Computed values

| Formula | Symmetry | Case | Method | Remark | Result | experimental value |
|---|---|---|---|---|---|---|
| hexagonal AlRuU | P-62m | - | r2SCAN | the crystal is unstable | energy liberated by reaction with solid H2O 3.86 eV per molecule | - |
| TaNb2 | Fd-3m | - | PET-MAD-S 1.6 (machine-learned potential) | - | lowest optical phonon frequency at Γ (imaginary shown as negative) 100.6 cm^-1 | - |
| orthorhombic TiKO2F | Cmcm | - | r2SCAN+rVV10 | - | ΔH_f -3.2 eV atom⁻¹ | - |
| CsWO3(OH) | P21 | - | r2SCAN | - | frequency of the highest optical mode at q = 0 neglecting LO–TO splitting 3125 cm^-1; differential Raman cross-section per unit volume of the most intense peak between 700 and 1400 cm⁻¹ 297.7 10⁻⁹ per cm and steradian; total Raman scattering efficiency in the 700–1400 cm⁻¹ range (excluding LO modes) 856.4 10⁻⁹ per cm and steradian; peak area of the strongest Raman mode in the 700–1400 cm⁻¹ region normalized to the area of the entire spectrum 20 % | - |
| trigonal V2MgN4 | P-3m1 | - | r2SCAN+rVV10 | - | calculated density 3.93 g cm⁻³; atomization energy per atom 5.35 eV atom⁻¹ | - |
| xenotime YPO4 | I41/amd | - | r2SCAN | - | calculated density 4.25 g cm⁻³; atomization energy per atom 6.45 eV atom⁻¹ | density 4.277 g/cm³ (xenotime, X-ray cell) |
| cubic AgRb | Pm-3m | - | r2SCAN+rVV10 | - | volume per atom 36 Å³/atom | - |
| tetragonal CsH4BO4 | I-4 | - | PBE | - | ΔH_f -1.5 eV atom⁻¹ | - |
| FeHfO3 | Cmcm | - | r2SCAN | - | volume per atom 10 Å³/atom | - |
| tetragonal Ge3Si | P-4m2 | +4.5% strain applied along the [001] axis | SevenNet-l3i5 (machine-learned potential) | - | ΔE vs. the undeformed cell 10.76 meV atom⁻¹; stress along the uniaxial loading direction (positive for tension) 3.436 GPa | - |
| Cs2PbBrF6 | C2/m | - | r2SCAN+rVV10 | - | magnetic moment 0.0 μB/atom | - |
| zinc-blende GaAs | F-43m | -2.4% biaxial strain in the (001) plane, other dimensions held | PBEsol | - | calculated smallest valence-to-conduction band gap at the same k-point 0.387 eV | unstrained GaAs (zincblende, F-43m): band gap 1.43 eV |
| KNa2GaO3 | Pnma | - | HSE06 | - | calculated energy band gap 4.3 eV | - |
| tetragonal beryllium polyphosphate (BeP2O6) | I-42m | - | DD-r2SCANH | - | DD-r2SCANH minimum direct gap minus fundamental gap 0.07 eV | - |
| trigonal Ba6Cs3Ge2Cl7 | P-31m | - | r2SCAN | - | ΔH_f -1.9 eV atom⁻¹ | - |
| LiLaBr4 | I41/a | - | r2SCAN+rVV10 | - | volume per atom 29 Å³/atom | - |